formula & space group & theory & result \\
\hline
tetragonal Ag$_2$KTe$_2$ & I4/mmm & r2SCAN+rVV10 & cell volume 286.9 Å³; number of atoms in the cell 10; volume per atom 28.69 Å³ \\
rhombohedral TiZrHf$_2$N$_4$ & R$\bar{3}$m & r2SCAN+rVV10 & unit-cell volume (hexagonal axes) 267.8 Å³; number of formula units Z 3 \\
CsRb3Pd2Se4 & Cm & SevenNet-l3i5+D3(BJ) (machine-learned potential) & cell volume V 596.2 Å³; number of atoms in the cell 20 \\
trigonal SnSSe & P3m1 & DFT (LDA) & unit cell volume (6 atoms) 138.6 Å³; volume per atom 23.10 Å³ \\
trigonal Ag$_2$CaBaAs$_2$ & P$\bar{3}$m1 & DFT-r2SCAN & conventional cell volume (6 atoms) 149.3 Å³ \\
monoclinic Sr$_5$BaPo$_6$ & C2/m & r2SCAN+rVV10 & cell volume V (Z = 2) 972.7 Å³; volume per atom 40.53 Å³ \\
β-silicon nitride & P6$_3$/m & GFN1-xTB (tight binding) & unit cell volume 158.6 Å³; number of formula units Z 2 \\
tetragonal SbAlPAs & P$\bar{4}$m2 & DFT-HSE06 & volume of the conventional unit cell 209.7 Å³; number of atoms in the cell 8 \\
cubic SnS$_2$ (tin disulfide) & Fd$\bar{3}$m & PBEsol+D3(BJ) & unit cell volume 1076 Å³; number of atoms in the cell 48 \\
InGaN2 & Pmc21 & PET-MAD-S 1.6 (machine-learned potential) & volume of the unit cell 106.7 Å³; number of formula units Z 2 \\
monoclinic CoNaRbO$_3$ & C2/c & r2SCAN+U & unit cell volume (Z = 4) 337.2 Å³ \\
trigonal Nb$_2$Ba$_4$O$_9$ & P$\bar{3}$m1 & DFT-r2SCAN & unit cell volume 253.9 Å³; number of atoms in the cell 15; volume per atom 16.93 Å³ \\
perovskite potassium tantalate & - & DFT-r2SCAN & unit cell volume (5 atoms) 63.55 Å³ \\
tetragonal NiNb$_2$ & P4/nmm & HISS & unit-cell volume (Z = 2) 91.99 Å³; volume per atom 15.33 Å³ \\
trigonal Zn$_2$MgSe$_2$Te & P3m1 & DFT-r2SCAN & unit cell volume 310.7 Å³; number of atoms in the cell 12 \\
cubic barium cobaltite & - & r2SCAN+U & unit cell volume (Z = 1) 61.30 Å³; volume per atom 12.26 Å³ \\
MnO & I-4m2 & r2SCAN+U & unit-cell volume (4 atoms) 52.80 Å³ \\
CdTe (cadmium telluride) & - & PBE0 & unit cell volume 283.1 Å³; number of atoms in the cell 8 \\
orthorhombic Zn$_5$CdS$_6$ & Pmm2 & DFT-PBEsol & volume of the unit cell (12 atoms) 240.4 Å³ \\
orthorhombic PdZn$_2$PtLa$_4$ & Pmm2 & r2SCAN+rVV10 & unit cell volume (8 atoms) 208.2 Å³ \\
tetragonal AgLiB$_2$O$_4$ & I$\bar{4}$ & revTPSS & cell volume V 136.9 Å³; number of atoms in the cell 16 \\
Cd2GeSiP4 & I-4 & PET-MAD-S 1.6 (machine-learned potential) & cell volume (16 atoms) 349.8 Å³ \\
orthorhombic RhSiP & Pmn2$_1$ & DFT-r2SCAN & unit cell volume (6 atoms) 89.82 Å³; volume per atom 14.97 Å³ \\
KLaAu2Bi2 & P-3m1 & r2SCAN+rVV10 & unit cell volume 183.1 Å³; number of formula units Z 1 \\